Computed values

Compound & Space group & System & Method & Remark & Result \\
\hline
Pb(O2)Br2 & C2/m & - & r2SCAN+rVV10 & - & valence-band density-of-states effective mass 9.0 m₀; effective density of states for holes at T = 300 K 6.7e+20 cm^-3; spacing between the uppermost valence band and the next one of like spin 0.00 eV \\
Ge$_{27}$Te$_{23}$Se$_{50}$ glass & - & - & r2SCAN+rVV10 & a learned potential made the glass; this method failed its lab check; its conductivities tend to be low & Allen–Feldman κ at 600 K 0.132 W m⁻¹ K⁻¹ \\
KO$_8$P$_3$ & C2/m & - & SCAN+rVV10 & - & median energy of optical transitions 14.16 eV \\
CaPdYZn & Amm2 & - & r2SCAN & - & 3d-projected local density of states at the Fermi level per eV per calcium atom 0.50; 4d-projected local density of states at the Fermi level per eV per yttrium atom 1.01; 4d-projected local density of states at the Fermi level per eV per palladium atom 0.092; 3d-projected local density of states at the Fermi level per eV per zinc atom 0.008 \\
Ba$_2$Cs$_3$NpSe$_6$ & C2/m & - & HSE06 & - & calculated smallest valence-to-conduction band separation at the same k-point 1.34 eV \\
Se$_2$Sn & R3m & - & optPBE-vdW & - & lowest zone-center optical phonon frequency (negative if imaginary) 53.03 1/cm \\
Al$_4$As$_4$CdS & R3m & - & r2SCAN & - & effective mass of conduction electrons within the a–b plane 0.32 m₀; electron mass parallel to the c-axis 0.50 m₀ \\
ErNaS$_2$ & R$\bar{3}$m & calculated at 300 K & r2SCAN & - & a-axis phonon thermal conductivity κ$_{ph}$ 5.5 W m⁻¹ K⁻¹; κ$_L$ along b 5.5 W m⁻¹ K⁻¹; c-axis phonon thermal conductivity k$_{ph}$ 2.2 W m⁻¹ K⁻¹ \\
Ag$_3$Ni$_2$Y$_3$ & P$\bar{6}$2m & +2% biaxial strain in (0001), no Poisson relaxation & PBEsol & doubtful: the average over energy may be far from the value at the Fermi level itself, and can even change the other way & electronic density of states near the Fermi level (within about 0.2 eV) 0.730 states/eV per atom \\
BaCsSb & P4/nmm & - & HSE06 & - & calculated energy band gap 1.68 eV \\
Ba$_2$O$_6$SrW & C2/m & - & r2SCAN shifted to the HSE06 gap & - & static index of refraction (electronic only) 2.03; ε$_{inf}$ 4.11; real part of the complex refractive index at 589 nm 2.08; static electronic birefringence 0.015; optical anisotropy Δn (589 nm) 0.017; Abbe number 28 \\
Pna21 BiInO3(010) on Pnma LaInO3(001) & - & - & r2SCAN+rVV10 with HSE06 band edges & - & barrier height for holes going from BiInO$_3$ to LaInO$_3$ 0.565 eV; barrier height for electrons going from LaInO$_3$ to BiInO$_3$ 0.0538 eV \\
KP$_3$Si$_2$ & C2/c & - & HSE06 & - & calculated energy band gap 1.68 eV \\
SrAgSCl & P4/nmm & +1.2% uniaxial strain along [001] & PBEsol & - & lowest zone-center optical phonon frequency (negative if imaginary) 44.70 1/cm \\
MgCr3O9 & Cc & - & r2SCAN+U & - & average Bader charge of Mg 1.78 e; average Bader charge of Cr 2.17 e; average Bader charge of O -0.92 e \\
Cu$_2$GeHgSe$_2$Te$_2$ & C2 & - & r2SCAN+rVV10 & - & enthalpy of formation -0.20 eV atom⁻¹ \\